Calculated properties

r2SCAN predicts that Hf4Ru5Ga (P4/mmm) has a volume-normalised absorption cross-section of a small spherical particle in water over 400–700 nm of 9.2 μm²/μm³ and a volume-normalised absorption cross-section of a small spherical particle in water over 700–1350 nm of 4.0 μm²/μm³. r2SCAN with HSE06 band edges predicts that an Ag vacancy defect (VAg) in Ag3Sn2Si3P6 (No. 217) has a transition level ε(0/-) measured from the VBM of 0.02 eV and a transition level ε(0/-) measured down from the CBM of 0.49 eV. SCAN predicts that VMoPtNi (No. 47) has a density of states within about 0.2 eV of the Fermi energy of 0.838 states/eV per atom and an average electron speed at the Fermi level of 3.219 10⁵ m/s. HSE06 with spin–orbit coupling gives Bi3AsTe3 (No. 11) an intrinsic conductivity normalised by the relaxation time τ at 300 K of 5.5 ×10¹⁸ per Ω m s, an intrinsic conductivity normalised by the relaxation time τ at 600 K of 12 ×10¹⁸ per Ω m s and an intrinsic conductivity normalised by the relaxation time τ at 900 K of 21 ×10¹⁸ per Ω m s. r2SCAN predicts that Sr2Rh4GaSn3 (No. 115) has a CIE L* of 79, an a* of 0.00, a CIELAB b* of 3 and a CIELAB chroma C* of 3. r2SCAN predicts that MnTiF6 (No. 148) (on the lattice of MnNiF6) has a frequency of the lowest Γ-point optical mode (negative values denote imaginary frequencies) of 131.5 cm-1. r2SCAN predicts that the (114) surface of Nb4WSiB2 (No. 140) has an E_surf of 3.06 J/m². BEEF-vdW predicts that MnNi3S4 (No. 215) has a formation energy from the elements of -0.53 eV per atom.